Computed values

crystal; symmetry; system; method; result
MnPd2O6; P-31m, trigonal; atomically thin sheet, 1 layer thick; rVV10; surface ionization potential 7.8 eV
SbS2; C2/m, monoclinic; -; r2SCAN+rVV10; "band-gap shift per unit pressure -93.0 meV/GPa; theoretical volume deformation potential of the band gap a_V 2.34 eV; theoretical volume deformation potential of the minimum direct band gap 2.19 eV; bulk modulus under hydrostatic loading 25.2 GPa"